Calculated properties

## tetragonal AuPt₄Y₂Si₃ (P4̄m2)
r2SCAN results
DOS at the Fermi level: 0.59 per eV per atom

## monoclinic Ga₃Pd₂Sr₂ (C2/m)
r2SCAN results
DOS at the Fermi level: 0.39 per eV per atom

## orthorhombic Sn₃Zn₂Sr₃ (Cmcm)
r2SCAN results
DOS at the Fermi level: 0.082 per eV per atom

## Zr3PdPt2In2Al (Amm2)
r2SCAN results
DOS at the Fermi level: 0.26 per eV per atom